DFT results

TaNb2Se6 (C2/m) / r2SCAN+rVV10 / 5d orbital population per Ta atom (occupied states) 3.7 / 4d orbital population per Nb atom (occupied states) 4.1 / occupied Nb 4d band center relative to the Fermi level -3.08 eV / 4p orbital population per Se atom (occupied states) 4.3 / occupied Se 4p band center relative to the Fermi level -3.45 eV